At the DFT (r2SCAN) level, LaLu3Cr4C2Si4 [Amm2] shows a volume of the unit cell (Z = 2) of 450.0 Å³ and a volume per atom of 16.07 Å³. At the SevenNet-l3i5 (machine-learned potential) level, Ni4GeSn [P-6m2] shows a volume of the unit cell of 77.33 Å³ and a number of atoms in the cell of 6. At the PET-OMAD-S (machine-learned potential) level, Hg3STe2 [P63mc] shows a volume of the unit cell (Z = 2) of 377.4 Å³. At the DFT-PBE level, indium disilicate [Fd-3m] shows a volume of the unit cell (88 atoms) of 868.8 Å³. At the r²SCAN+SOC level, CaZnGa3 [I-4m2] shows a volume of the unit cell (10 atoms) of 190.5 Å³ and a volume per atom of 19.05 Å³. According to DFT (r2SCAN), La2ScNi3Ge4 [P-4m2] has a volume of the unit cell of 186.1 Å³ and a number of atoms in the cell of 10. At the DFT-PBEsol level, bcc vanadium shows a volume of the unit cell (2 atoms) of 25.91 Å³. At the DFT-PBEsol level, Nb2V2C3 [C2/m] shows a volume of the unit cell (14 atoms) of 156.5 Å³. According to PET-OMAD-S (machine-learned potential), SrAuSn [P-6m2] has a volume of the unit cell of 79.02 Å³, a number of formula units Z of 1 and a volume per atom of 26.34 Å³. At the DFT (r2SCAN) level, LiMnN [P4/nmm] shows a volume of the unit cell of 61.02 Å³ and a number of atoms in the cell of 6. According to hybrid DFT (HSE06), Ni4SiGe [Imma] has a volume of the unit cell of 278.1 Å³ and a number of formula units Z of 4. At the DFT-PBEsol level, Na3ClI2 [Imm2] shows a volume of the unit cell of 459.7 Å³, a number of atoms in the cell of 12 and a volume per atom of 38.31 Å³.